DFT results

Ti3NiC (space group Cmcm); PBEsol+DMFT at 600 K with a fixed double counting; smaller of the magnetic-ion shares of the valence and conduction band edge states in DMFT, taken as 0 when no gap exists or a wide band sets it 0.00 %; electronic heat capacity coefficient by DMFT 10.80 mJ/(mol K²)
LaNiGa (space group P21/c); r²SCAN+DMFT at 600 K with a fixed double counting; smaller of the magnetic-ion shares of the valence and conduction band edge states in DMFT, taken as 0 when no gap exists or a wide band sets it 0.00 %; electronic heat capacity coefficient by DMFT 3.78 mJ/(mol K²)